We ran r²SCAN+rVV10 with HSE06 band edges on P on S's site in CsPrS2 [R-3m] (remark: further charges may be stable) and found that its number of unpaired electrons (q = +3) is 0.00, its number of unpaired electrons (q = 0) is 1 and its number of unpaired electrons (q = -1) is 0.00.
We ran r2SCAN on ScInO [R-3m, no. 166] and found that its surface energy of the most stable facet and termination is 0.66 J/m^2 and its work function of the most stable termination of the lowest-energy surface is 3.43 eV.
When Sr<sub>2</sub>GeN<sub>2</sub> [Cmce, no. 64] is calculated with r2SCAN, the K<sub>0</sub> is 67 GPa.
When Li<sub>8</sub>Ta<sub>2</sub>O<sub>9</sub> [P-1, no. 2] is calculated with r2SCAN, the B/G is 1.48, the longitudinal sound velocity is 6.31 km s⁻¹, the shear sound velocity is 3.76 km s⁻¹, the mean sound velocity v<sub>m</sub> is 4.17 km s⁻¹, the Debye temperature (Θ<sub>D</sub>) is 586 K and the minimal lattice thermal conductivity (k<sub>min</sub>) is 1.7 W/m·K.
When a Cu interstitial defect in Mo<sub>2</sub>O<sub>4</sub>(P<sub>2</sub>O<sub>7</sub>) [Pnma, no. 62] is calculated with HSE06, the transition level ε(2+/+) measured from the VBM is 2.08 eV, the transition level ε(2+/+) measured down from the CBM is 2.14 eV, the transition level ε(+/0) measured from the VBM is 3.56 eV and the transition level ε(+/0) measured down from the CBM is 0.66 eV.
When a neutral Ac vacancy defect in Cs<sub>2</sub>AcPuO<sub>6</sub> [Fm-3m, no. 225] (at the Ac-rich extreme) is calculated with r2SCAN, the defect formation enthalpy ΔH<sub>f</sub> is 11.44 eV.
We ran r2SCAN on BaMgP<sub>2</sub>O<sub>7</sub> [P2<sub>1</sub>/c, no. 14] (at T = 300 K) and found that its phonon frequency at 50% of cumulative κ<sub>lat</sub> (grain size 100 nm) is 52 cm-1.
We ran PBEsol+DMFT on Ta substituting for Hf in HfCo2Al [Fm-3m] (1 in 8) and found that its max. long-lived d moment (PM state) is 0.382 μ_B and its largest instantaneous d-shell magnetic moment is 1.422 μ_B.
When CdSb<sub>2</sub>O<sub>6</sub> [P-31m, no. 162] (at T = 300 K) is calculated with r2SCAN, the κ<sub>L</sub> along a is 12 W/m·K, the lattice thermal conductivity along [010] is 12 W/m·K and the lattice part of the thermal conductivity along c is 5.7 W/m·K.
We ran r2SCAN on Mn<sub>2</sub>Ru [P6<sub>3</sub>/mmc, no. 194] and found that its Mn 3d PDOS per atom integrated over occupied states is 5.7, its occupied Mn 3d band centre relative to E<sub>F</sub> is -2.92 eV, its Ru 4d PDOS per atom integrated over occupied states is 7.4 and its occupied Ru 4d band centre relative to E<sub>F</sub> is -2.64 eV.
When Ga<sub>2</sub>Al<sub>2</sub>P<sub>3</sub>Sb [C2, no. 5] (external pressure of 1.5 GPa) is calculated with SCAN, the computed direct gap E<sub>g</sub>,dir is 1.384 eV.
We ran r2SCAN on EuPdPt [Imma] and found that its net magnetic moment μ is 2.34 Bohr magnetons per atom.
We ran r2SCAN on Am2(CN2)3 [C2/m] and found that its D(E<sub>F</sub>) is 0.11 per eV per atom.
When VCo7 [P-6m2] is calculated with r2SCAN, the ε<sub>1</sub> at 633 nm is -3.5 and the ε<sub>2</sub> at 633 nm is 40.
We ran r²SCAN+rVV10 on Ga<sub>2</sub>PoSe<sub>2</sub> [I4<sub>1</sub>md, no. 109] and found that its formation enthalpy is -0.55 eV/atom.
We ran HSE06 on RhGaS [Pmn2<sub>1</sub>, no. 31] (+2% [010] uniaxial strain, lateral dimensions fixed) and found that its lowest ω<sub>opt</sub>(Γ) (< 0 if imaginary) is 84.15 cm-1.
When YCrC<sub>2</sub> [P6<sub>3</sub>/mmc, no. 194] is calculated with r2SCAN, the ε<sub>2</sub> at 3 eV excluding the intraband (Drude) term is 11 and the ε<sub>2</sub> at 5 eV excluding the intraband (Drude) term is 8.9.
When Rb<sub>2</sub>ZrCl<sub>4</sub>Br<sub>2</sub> [I4/m, no. 87] is calculated with HSE06, the lowest ω<sub>opt</sub>(Γ) (< 0 if imaginary) is 29.17 cm-1.
We ran r2SCAN on CuPtRhS<sub>4</sub> [Imma, no. 74] (at T = 600 K) and found that its lattice thermal conductivity κ<sub>L</sub> of an individual 100 nm crystallite along the a axis is 4.3 W/m·K, its intragrain lattice thermal conductivity along b for a grain size of 100 nm is 5.3 W/m·K and its phonon thermal conductivity in the c direction inside one 100 nm grain is 4.1 W/m·K.
When MgZn<sub>3</sub>O<sub>4</sub> [Pmn2<sub>1</sub>, no. 31] is calculated with r²SCAN shifted to the HSE06 gap, the n<sub>a</sub>(589 nm) is 1.89, the refractive index along the b axis at 589 nm is 1.89 and the c-axis refractive index at 589 nm is 1.90.
When Sc<sub>3</sub>AlO [Pm-3m, no. 221] is calculated with r2SCAN, the energy released on reaction with solid magnesium is 0.00 eV per Mg atom and the first-stage gravimetric Mg uptake capacity is 0.0 %.
We ran r2SCAN on Pd<sub>3</sub>Al [I4/mcm, no. 140] and found that its stiffness coefficient c<sub>11</sub> is 276 GPa, its stiffness coefficient c<sub>12</sub> is 103 GPa, its stiffness coefficient c<sub>13</sub> is 143 GPa, its stiffness coefficient c<sub>33</sub> is 243 GPa, its stiffness coefficient c<sub>44</sub> is 57.8 GPa and its stiffness coefficient c<sub>66</sub> is 21.5 GPa.
When Mn6NiPt [P4/mmm] is calculated with r2SCAN, the stiffness coefficient c<sub>11</sub> is 173 GPa, the stiffness coefficient c<sub>12</sub> is 103 GPa, the stiffness coefficient c<sub>13</sub> is 86.9 GPa, the stiffness coefficient c<sub>33</sub> is 171 GPa, the stiffness coefficient c<sub>44</sub> is 107 GPa and the stiffness coefficient c<sub>66</sub> is 112 GPa.
We ran r2SCAN on V<sub>2</sub>Fe<sub>3</sub>Rh<sub>3</sub> [Pmmm, no. 47] and found that its shortest Fe–Rh bond length is 2.60 Å, its distance between nearest iron atoms is 2.62 Å and its shortest V–Rh bond length is 2.62 Å.